{"formula": "Pr2ZnMnO6", "sg": "C2/m", "xc": "r2SCAN+U", "closest Mn–O contact distance [Å]": 1.90, "closest Zn–O contact distance [Å]": 2.04, "closest Pr–O contact distance [Å]": 2.38}
{"formula": "ZnFeGeO4", "sg": "No. 91", "xc": "HSE06", "largest magnitude of the magnetisation integrated over one Fe-centred atomic sphere [Bohr magnetons]": 3.49}
{"formula": "F-43m GaN(100) on Ia-3 Sc2O3(100)", "xc": "r2SCAN+rVV10 with HSE06 band edges", "valence band offset Ev(GaN) − Ev(Sc2O3) [eV]": 1.88, "conduction band offset Ec(GaN) − Ec(Sc2O3) [eV]": -0.81, "experiment": "the interface of GaN with Sc2O3: valence band offset 0.4 eV (GaN's edge is the higher, plasma-enhanced MBE film, XPS), conduction band offset 2.1 eV (Sc2O3's edge is the higher, plasma-enhanced MBE film, XPS)"}
{"formula": "amorphous Ga2O3 deposited on Si3Ge", "xc": "r2SCAN", "remark": "a learned potential made the glass; this method failed its lab check", "mass density of the insulator [g cm⁻³]": 4.987, "electronic dielectric constant of the gate insulator": 3.396}